DFT results

r2SCAN run on La3IrC4 (C2/m) finished: convex hull distance ΔE_hull = 5 meV atom⁻¹, cohesive energy E_c = 6.61 eV atom⁻¹, total DOS at the Fermi energy = 0.20 per eV per atom, Sommerfeld constant without mass enhancement = 3.76 mJ/(mol K²), density = 7.56 g cm⁻³, SOC-corrected formation energy = -0.434 eV atom⁻¹
r2SCAN run on CrCu2Se4Tl2 (C2/m) finished: convex hull distance ΔE_hull = 21 meV atom⁻¹, cohesive energy E_c = 3.32 eV atom⁻¹, total DOS at the Fermi energy = 0.36 per eV per atom, Sommerfeld constant without mass enhancement = 7.65 mJ/(mol K²), density = 7.47 g cm⁻³, SOC-corrected formation energy = -0.446 eV atom⁻¹
r2SCAN run on Fe3MnPd12 (P4/mmm) finished: convex hull distance ΔE_hull = 2 meV atom⁻¹, cohesive energy E_c = 4.36 eV atom⁻¹, total DOS at the Fermi energy = 0.58 per eV per atom, Sommerfeld constant without mass enhancement = 21.8 mJ/(mol K²), density = 10.74 g cm⁻³
r2SCAN+rVV10 run on Bi2CLa2Sc2 (I4/mmm) finished: convex hull distance ΔE_hull = 0.0 meV atom⁻¹, cohesive energy E_c = 5.25 eV atom⁻¹, total DOS at the Fermi energy = 0.62 per eV per atom, Sommerfeld constant without mass enhancement = 10.15 mJ/(mol K²), density = 7.42 g cm⁻³, SOC-corrected formation energy = -0.986 eV atom⁻¹
r2SCAN run on Cr3K2S6 (C2/m) finished: convex hull distance ΔE_hull = 18 meV atom⁻¹, cohesive energy E_c = 3.88 eV atom⁻¹, total DOS at the Fermi energy = 0.43 per eV per atom, Sommerfeld constant without mass enhancement = 11.1 mJ/(mol K²), density = 2.99 g cm⁻³
r2SCAN+rVV10 run on Cs2Se6U2Zr (C2/m) finished: convex hull distance ΔE_hull = 18 meV atom⁻¹, cohesive energy E_c = 4.88 eV atom⁻¹, total DOS at the Fermi energy = 0.10 per eV per atom, Sommerfeld constant without mass enhancement = 2.6 mJ/(mol K²), density = 5.79 g cm⁻³, SOC-corrected formation energy = -1.613 eV atom⁻¹
r2SCAN run on InOSc3 (Cm) finished: convex hull distance ΔE_hull = 90 meV atom⁻¹, cohesive energy E_c = 4.99 eV atom⁻¹, total DOS at the Fermi energy = 0.52 per eV per atom, Sommerfeld constant without mass enhancement = 6.10 mJ/(mol K²), density = 4.64 g cm⁻³
r2SCAN run on HfPd4Sc3 (R-3m) finished: convex hull distance ΔE_hull = 17 meV atom⁻¹, cohesive energy E_c = 5.19 eV atom⁻¹, total DOS at the Fermi energy = 0.63 per eV per atom, Sommerfeld constant without mass enhancement = 11.92 mJ/(mol K²), density = 8.50 g cm⁻³, SOC-corrected formation energy = -0.834 eV atom⁻¹
r2SCAN+rVV10 run on Cs3Ga2S4 (C2/c) finished: convex hull distance ΔE_hull = 154 meV atom⁻¹, cohesive energy E_c = 3.42 eV atom⁻¹, total DOS at the Fermi energy = 0.18 per eV per atom, Sommerfeld constant without mass enhancement = 3.87 mJ/(mol K²), density = 3.82 g cm⁻³
r2SCAN run on BaCa4Sr (P2/m) finished: convex hull distance ΔE_hull = 41 meV atom⁻¹, cohesive energy E_c = 2.00 eV atom⁻¹, total DOS at the Fermi energy = 0.83 per eV per atom, Sommerfeld constant without mass enhancement = 11.82 mJ/(mol K²), density = 2.19 g cm⁻³
r2SCAN run on Pd6Pt3Sn (P21/m) finished: convex hull distance ΔE_hull = 47 meV atom⁻¹, cohesive energy E_c = 4.67 eV atom⁻¹, total DOS at the Fermi energy = 1.16 per eV per atom, Sommerfeld constant without mass enhancement = 27.3 mJ/(mol K²), density = 14.39 g cm⁻³, SOC-corrected formation energy = -0.180 eV atom⁻¹
r2SCAN run on In4NiYb (Cmcm) finished: convex hull distance ΔE_hull = 4 meV atom⁻¹, cohesive energy E_c = 3.11 eV atom⁻¹, total DOS at the Fermi energy = 0.46 per eV per atom, Sommerfeld constant without mass enhancement = 6.48 mJ/(mol K²), density = 8.73 g cm⁻³, SOC-corrected formation energy = -0.399 eV atom⁻¹
r2SCAN run on CrNbNi6 (Pmm2) finished: convex hull distance ΔE_hull = 23 meV atom⁻¹, cohesive energy E_c = 4.85 eV atom⁻¹, total DOS at the Fermi energy = 0.69 per eV per atom, Sommerfeld constant without mass enhancement = 13.04 mJ/(mol K²), density = 8.96 g cm⁻³
r2SCAN run on AlNb6Sb (Pm-3) finished: convex hull distance ΔE_hull = 27 meV atom⁻¹, cohesive energy E_c = 5.88 eV atom⁻¹, total DOS at the Fermi energy = 1.13 per eV per atom, Sommerfeld constant without mass enhancement = 21.28 mJ/(mol K²), density = 8.16 g cm⁻³, SOC-corrected formation energy = -0.286 eV atom⁻¹
r2SCAN run on CaCu10Mg (Pmmm) finished: convex hull distance ΔE_hull = 28 meV atom⁻¹, cohesive energy E_c = 3.62 eV atom⁻¹, total DOS at the Fermi energy = 0.31 per eV per atom, Sommerfeld constant without mass enhancement = 8.8 mJ/(mol K²), density = 6.85 g cm⁻³
r2SCAN run on Hf3Fe2Pd (P4/mmm) finished: convex hull distance ΔE_hull = 64 meV atom⁻¹, cohesive energy E_c = 5.74 eV atom⁻¹, total DOS at the Fermi energy = 0.50 per eV per atom, Sommerfeld constant without mass enhancement = 7.02 mJ/(mol K²), density = 12.6 g cm⁻³, SOC-corrected formation energy = -0.330 eV atom⁻¹
r2SCAN run on S2Sc4Te (Cmcm) finished: convex hull distance ΔE_hull = 26 meV atom⁻¹, cohesive energy E_c = 5.06 eV atom⁻¹, total DOS at the Fermi energy = 0.60 per eV per atom, Sommerfeld constant without mass enhancement = 9.80 mJ/(mol K²), density = 4.32 g cm⁻³, SOC-corrected formation energy = -1.583 eV atom⁻¹
r2SCAN run on MnPt12Y3 (P4/mmm) finished: convex hull distance ΔE_hull = 16 meV atom⁻¹, cohesive energy E_c = 6.14 eV atom⁻¹, total DOS at the Fermi energy = 0.80 per eV per atom, Sommerfeld constant without mass enhancement = 30.2 mJ/(mol K²), density = 16.59 g cm⁻³, SOC-corrected formation energy = -0.864 eV atom⁻¹
r2SCAN run on Cu4TaZn5 (P4/mmm) finished: convex hull distance ΔE_hull = 23 meV atom⁻¹, cohesive energy E_c = 3.19 eV atom⁻¹, total DOS at the Fermi energy = 0.26 per eV per atom, Sommerfeld constant without mass enhancement = 6.2 mJ/(mol K²), density = 9.67 g cm⁻³, SOC-corrected formation energy = -0.095 eV atom⁻¹
r2SCAN run on Al3GaSc12 (P4/mmm) finished: convex hull distance ΔE_hull = 40 meV atom⁻¹, cohesive energy E_c = 4.15 eV atom⁻¹, total DOS at the Fermi energy = 0.75 per eV per atom, Sommerfeld constant without mass enhancement = 28.3 mJ/(mol K²), density = 3.30 g cm⁻³
r2SCAN run on Sn3Ti12Zr (Pmmm) finished: convex hull distance ΔE_hull = 69 meV atom⁻¹, cohesive energy E_c = 4.69 eV atom⁻¹, total DOS at the Fermi energy = 0.97 per eV per atom, Sommerfeld constant without mass enhancement = 36.6 mJ/(mol K²), density = 5.79 g cm⁻³, SOC-corrected formation energy = -0.207 eV atom⁻¹
r2SCAN run on WMo2Fe (Cmm2) finished: convex hull distance ΔE_hull = 100 meV atom⁻¹, cohesive energy E_c = 5.88 eV atom⁻¹, total DOS at the Fermi energy = 0.53 per eV per atom, Sommerfeld constant without mass enhancement = 5.00 mJ/(mol K²), density = 12.09 g cm⁻³, SOC-corrected formation energy = 0.101 eV atom⁻¹
r2SCAN run on NiRuZnZr (Pmmm) finished: convex hull distance ΔE_hull = 66 meV atom⁻¹, cohesive energy E_c = 4.95 eV atom⁻¹, total DOS at the Fermi energy = 0.18 per eV per atom, Sommerfeld constant without mass enhancement = 1.72 mJ/(mol K²), density = 9.07 g cm⁻³
r2SCAN run on CuHf4Si3 (Pmm2) finished: convex hull distance ΔE_hull = 45 meV atom⁻¹, cohesive energy E_c = 6.14 eV atom⁻¹, total DOS at the Fermi energy = 0.48 per eV per atom, Sommerfeld constant without mass enhancement = 9.04 mJ/(mol K²), density = 10.51 g cm⁻³, SOC-corrected formation energy = -0.723 eV atom⁻¹